Simulation summary

- SmB3O6 (C2/c), at 600 K: r2SCAN meta-GGA lattice thermal conductivity 3.2 W/m·K, lattice thermal conductivity without isotope scattering 3.3 W/m·K, lattice thermal conductivity including grain-boundary scattering (100 nm grains) 3.0 W/m·K, thermal diffusivity of the lattice 0.94 mm²/s, volumetric heat capacity at constant volume 3.39 MJ/(m³ K), heat-capacity-weighted phonon–phonon linewidth in per cent of frequency 3.9
- Hf2SeS3 (P-3m1), at 600 K: r2SCAN+rVV10 lattice thermal conductivity 4.2 W/m·K, lattice thermal conductivity without isotope scattering 4.2 W/m·K, lattice thermal conductivity including grain-boundary scattering (100 nm grains) 2.7 W/m·K, thermal diffusivity of the lattice 2.4 mm²/s, volumetric heat capacity at constant volume 1.75 MJ/(m³ K), heat-capacity-weighted phonon–phonon linewidth in per cent of frequency 6.2
- Co2(SeO3)F2 (Pnma), at 300 K: r2SCAN+U phonon thermal conductivity along the a axis 4.7 W/m·K, lattice thermal conductivity along the b axis 6.6 W/m·K, lattice thermal conductivity along the c axis 4.0 W/m·K
- PdSi₄P₄ (P1), T = 300 K: r2SCAN meta-GGA phonon thermal conductivity along the a axis 11 W/m·K, lattice thermal conductivity along the b axis 11 W/m·K, lattice thermal conductivity along the c axis 13 W/m·K
- CaMnB₂O₆ (R-3), T = 300 K: r2SCAN+U lattice thermal conductivity 14 W/m·K, lattice thermal conductivity without isotope scattering 14 W/m·K, lattice thermal conductivity including grain-boundary scattering (100 nm grains) 8.8 W/m·K, thermal diffusivity of the lattice 5.4 mm²/s, volumetric heat capacity at constant volume 2.55 MJ/(m³ K), heat-capacity-weighted phonon–phonon linewidth in per cent of frequency 0.99
- AlScZn₃O₆ (R3m), T = 600 K: r2SCAN meta-GGA phonon thermal conductivity along the a axis 12 W/m·K, lattice thermal conductivity along the b axis 12 W/m·K, lattice thermal conductivity along the c axis 4.7 W/m·K
- Cd₂OSe (Pnma), T = 300 K: r2SCAN meta-GGA phonon thermal conductivity along the a axis 0.90 W/m·K, lattice thermal conductivity along the b axis 1.8 W/m·K, lattice thermal conductivity along the c axis 0.92 W/m·K
- famatinite-type Cu₃AsSe₄, T = 300 K: r2SCAN meta-GGA phonon thermal conductivity along the a axis 4.5 W/m·K, lattice thermal conductivity along the b axis 4.5 W/m·K, lattice thermal conductivity along the c axis 3.6 W/m·K; vs experiment: thermal conductivity 1.9 W/(m K) (300 K)
- Cr₄ZnCuS₈ (F-43m), T = 600 K: r2SCAN meta-GGA (remark: metallic, and in good metals electrons carry most of the heat; the lattice part leaves out scattering by electrons, so may be too high) lattice thermal conductivity 7.2 W/m·K, lattice thermal conductivity without isotope scattering 7.3 W/m·K, lattice thermal conductivity including grain-boundary scattering (100 nm grains) 4.1 W/m·K, thermal diffusivity of the lattice 3.1 mm²/s, volumetric heat capacity at constant volume 2.30 MJ/(m³ K), heat-capacity-weighted phonon–phonon linewidth in per cent of frequency 2.0
- AlInO₃ (Pnma), T = 600 K: r2SCAN meta-GGA lattice thermal conductivity 3.6 W/m·K, lattice thermal conductivity without isotope scattering 3.6 W/m·K, lattice thermal conductivity including grain-boundary scattering (100 nm grains) 3.0 W/m·K, thermal diffusivity of the lattice 0.93 mm²/s, volumetric heat capacity at constant volume 3.87 MJ/(m³ K), heat-capacity-weighted phonon–phonon linewidth in per cent of frequency 4.4
- ZrPbTl₂S₄ (C2/c), T = 300 K: r2SCAN+rVV10 phonon thermal conductivity along the a axis 0.83 W/m·K, lattice thermal conductivity along the b axis 1.0 W/m·K, lattice thermal conductivity along the c axis 0.99 W/m·K
- TiGa₂CoO₆ (R3), T = 300 K: r2SCAN+U phonon thermal conductivity along the a axis 7.0 W/m·K, lattice thermal conductivity along the b axis 7.0 W/m·K, lattice thermal conductivity along the c axis 7.6 W/m·K
- PdGeS (Pca21), at 600 K: r2SCAN meta-GGA lattice thermal conductivity 8.3 W/m·K, lattice thermal conductivity without isotope scattering 8.5 W/m·K, lattice thermal conductivity including grain-boundary scattering (100 nm grains) 5.1 W/m·K, thermal diffusivity of the lattice 3.5 mm²/s, volumetric heat capacity at constant volume 2.34 MJ/(m³ K), heat-capacity-weighted phonon–phonon linewidth in per cent of frequency 1.1
- double perovskite CaSr₂TeO₆, T = 600 K: r2SCAN meta-GGA lattice thermal conductivity 1.5 W/m·K, lattice thermal conductivity without isotope scattering 1.5 W/m·K, lattice thermal conductivity including grain-boundary scattering (100 nm grains) 1.3 W/m·K, thermal diffusivity of the lattice 0.54 mm²/s, volumetric heat capacity at constant volume 2.78 MJ/(m³ K), heat-capacity-weighted phonon–phonon linewidth in per cent of frequency 5.8
- MgZrPt2Sb2 (I-42d), at 600 K: r2SCAN meta-GGA lattice thermal conductivity 3.9 W/m·K, lattice thermal conductivity without isotope scattering 3.9 W/m·K, lattice thermal conductivity including grain-boundary scattering (100 nm grains) 2.6 W/m·K, thermal diffusivity of the lattice 2.0 mm²/s, volumetric heat capacity at constant volume 1.91 MJ/(m³ K), heat-capacity-weighted phonon–phonon linewidth in per cent of frequency 1.7
- La₄O₄Se₃ (Amm2), T = 600 K: r2SCAN meta-GGA lattice thermal conductivity 2.3 W/m·K, lattice thermal conductivity without isotope scattering 2.3 W/m·K, lattice thermal conductivity including grain-boundary scattering (100 nm grains) 1.9 W/m·K, thermal diffusivity of the lattice 1.2 mm²/s, volumetric heat capacity at constant volume 1.90 MJ/(m³ K), heat-capacity-weighted phonon–phonon linewidth in per cent of frequency 4.0
- Ni₅Mg₃O₈ (R-3m), T = 300 K: r2SCAN+U lattice thermal conductivity 22 W/m·K, lattice thermal conductivity without isotope scattering 22 W/m·K, lattice thermal conductivity including grain-boundary scattering (100 nm grains) 11 W/m·K, thermal diffusivity of the lattice 6.2 mm²/s, volumetric heat capacity at constant volume 3.51 MJ/(m³ K), heat-capacity-weighted phonon–phonon linewidth in per cent of frequency 1.2
- La₂BaSe₄ (Cmcm), T = 300 K: r2SCAN+rVV10 lattice thermal conductivity 1.3 W/m·K, lattice thermal conductivity without isotope scattering 1.3 W/m·K, lattice thermal conductivity including grain-boundary scattering (100 nm grains) 1.1 W/m·K, thermal diffusivity of the lattice 1.0 mm²/s, volumetric heat capacity at constant volume 1.24 MJ/(m³ K), heat-capacity-weighted phonon–phonon linewidth in per cent of frequency 2.8
- strontium phosphinate (C2/c), T = 300 K: r2SCAN+rVV10 lattice thermal conductivity 2.9 W/m·K, lattice thermal conductivity without isotope scattering 2.9 W/m·K, lattice thermal conductivity including grain-boundary scattering (100 nm grains) 2.3 W/m·K, volumetric heat capacity at constant volume 1.83 MJ/(m³ K)
- La2MoO6 (P21/c), at 300 K: r2SCAN meta-GGA phonon thermal conductivity along the a axis 1.6 W/m·K, lattice thermal conductivity along the b axis 1.8 W/m·K, lattice thermal conductivity along the c axis 1.4 W/m·K
- Bi₂SrLi₄ (R-3m), T = 300 K: r2SCAN meta-GGA lattice thermal conductivity 2.3 W/m·K, lattice thermal conductivity without isotope scattering 2.3 W/m·K, lattice thermal conductivity including grain-boundary scattering (100 nm grains) 1.6 W/m·K, thermal diffusivity of the lattice 1.5 mm²/s, volumetric heat capacity at constant volume 1.54 MJ/(m³ K), heat-capacity-weighted phonon–phonon linewidth in per cent of frequency 3.2
- MgCa₅S₆ (C2/m), T = 600 K: r2SCAN meta-GGA lattice thermal conductivity 4.0 W/m·K, lattice thermal conductivity without isotope scattering 4.0 W/m·K, lattice thermal conductivity including grain-boundary scattering (100 nm grains) 3.1 W/m·K, thermal diffusivity of the lattice 2.2 mm²/s, volumetric heat capacity at constant volume 1.83 MJ/(m³ K), heat-capacity-weighted phonon–phonon linewidth in per cent of frequency 4.3
- Al₂TeS₂ (I4₁md), T = 300 K: r2SCAN+rVV10 phonon thermal conductivity along the a axis 5.3 W/m·K, lattice thermal conductivity along the b axis 5.3 W/m·K, lattice thermal conductivity along the c axis 5.7 W/m·K
- ZnSiP (C2/m), T = 300 K: r2SCAN meta-GGA lattice thermal conductivity 14 W/m·K, lattice thermal conductivity without isotope scattering 14 W/m·K, lattice thermal conductivity including grain-boundary scattering (100 nm grains) 9.3 W/m·K, thermal diffusivity of the lattice 7.4 mm²/s, volumetric heat capacity at constant volume 1.87 MJ/(m³ K), heat-capacity-weighted phonon–phonon linewidth in per cent of frequency 1.2
- Al₃YN₄ (Cm), T = 300 K: r2SCAN meta-GGA phonon thermal conductivity along the a axis 23 W/m·K, lattice thermal conductivity along the b axis 43 W/m·K, lattice thermal conductivity along the c axis 20 W/m·K
- beta-GaO(OH) (Pmn21), at 300 K: r2SCAN meta-GGA lattice thermal conductivity 12 W/m·K, lattice thermal conductivity without isotope scattering 13 W/m·K, lattice thermal conductivity including grain-boundary scattering (100 nm grains) 8.4 W/m·K, thermal diffusivity of the lattice 4.1 mm²/s, volumetric heat capacity at constant volume 3.06 MJ/(m³ K), heat-capacity-weighted phonon–phonon linewidth in per cent of frequency 1.7
- ScCuBaTe₂Se (Cmcm), T = 600 K: r2SCAN+rVV10 phonon thermal conductivity along the a axis 1.6 W/m·K, lattice thermal conductivity along the b axis 0.91 W/m·K, lattice thermal conductivity along the c axis 1.3 W/m·K
- RuY₃O₆ (R-3), T = 600 K: r2SCAN meta-GGA lattice thermal conductivity 3.8 W/m·K, lattice thermal conductivity without isotope scattering 3.8 W/m·K, lattice thermal conductivity including grain-boundary scattering (100 nm grains) 2.9 W/m·K, thermal diffusivity of the lattice 1.3 mm²/s, volumetric heat capacity at constant volume 2.99 MJ/(m³ K), heat-capacity-weighted phonon–phonon linewidth in per cent of frequency 3.7
- BiBaNa (P-62m), T = 300 K: r2SCAN+rVV10 phonon thermal conductivity along the a axis 1.7 W/m·K, lattice thermal conductivity along the b axis 1.7 W/m·K, lattice thermal conductivity along the c axis 2.4 W/m·K
- K6CoSe4 (P63mc), at 300 K: r2SCAN+rVV10 lattice thermal conductivity 1.0 W/m·K, lattice thermal conductivity without isotope scattering 1.0 W/m·K, lattice thermal conductivity including grain-boundary scattering (100 nm grains) 0.82 W/m·K, thermal diffusivity of the lattice 0.79 mm²/s, volumetric heat capacity at constant volume 1.28 MJ/(m³ K), heat-capacity-weighted phonon–phonon linewidth in per cent of frequency 2.5
- Na₃CoC₂O₆Cl (Fd-3), T = 300 K: r2SCAN+U lattice thermal conductivity 1.3 W/m·K, lattice thermal conductivity without isotope scattering 1.3 W/m·K, lattice thermal conductivity including grain-boundary scattering (100 nm grains) 1.1 W/m·K, thermal diffusivity of the lattice 0.58 mm²/s, volumetric heat capacity at constant volume 2.23 MJ/(m³ K), heat-capacity-weighted phonon–phonon linewidth in per cent of frequency 3.7
- Al₁₀MgO₁₆ (R3m), T = 300 K: r2SCAN meta-GGA phonon thermal conductivity along the a axis 26 W/m·K, lattice thermal conductivity along the b axis 26 W/m·K, lattice thermal conductivity along the c axis 25 W/m·K